Calculated properties

rVV10 gives WSn2S4Se2 (C2/m) an average of the 6 shortest interatomic distances from the W site of 2.508 Å.